Crystal; Space group; Functional; Result
HfZrO₄; Pban, orthorhombic; PBEsol; "unit cell volume 131.3 Å³; number of atoms in the cell 12"
SrHg₂CO; P3m1, trigonal; PBEsol; "unit cell volume 92.88 Å³; number of formula units Z 1"
PaUAs4; P4mm; r2SCAN; "unit cell volume 131.9 Å³; number of formula units Z 1"
ScInO₂Se; P2/m, monoclinic; PBEsol; "unit cell volume 83.01 Å³; number of formula units Z 1"
KScSe₂; R3̄m, rhombohedral; PBEsol; "unit cell volume (hexagonal axes) 303.1 Å³; number of atoms in the cell 12"
TaCu3; Fm-3m; r2SCAN; "unit cell volume (Z = 4) 208.2 Å³; volume per atom 13.01 Å³"
PrRh₃Ge₇; R3̄c, rhombohedral; r2SCAN; "unit cell volume (hexagonal axes, 66 atoms) 1131 Å³; volume per atom 17.14 Å³"
antifluorite Mg₂Si; -; PBE; "unit cell volume (Z = 4) 257.2 Å³; volume per atom 21.43 Å³"
Mg₂NiAl; P6₃/mmc, hexagonal; HSE06; unit cell volume (Z = 2) 133.1 Å³
AgIn3Sb2Te2; P-4m2; optB88-vdW; unit cell volume (Z = 1) 290.4 Å³
MgHg3Se3Te; P3m1; r2SCAN; "unit cell volume 241.6 Å³; number of formula units Z 1"
ScMgPt2; Fm-3m; PBE; unit cell volume (Z = 4) 272.6 Å³
LaRu₂P₂; I4/mmm, tetragonal; PET-OMat-S (machine-learned potential); "unit cell volume 178.0 Å³; number of formula units Z 2"
SrBi₂O₆; P3̄1m, trigonal; r2SCAN; "unit cell volume 144.4 Å³; number of formula units Z 1; volume per atom 16.04 Å³"
Pd₃VSe₄; P4̄3m, cubic; r2SCAN+rVV10; unit cell volume (8 atoms) 193.2 Å³
K₃Ag₃P₂; Pmmm, orthorhombic; PBEsol; unit cell volume (Z = 1) 293.9 Å³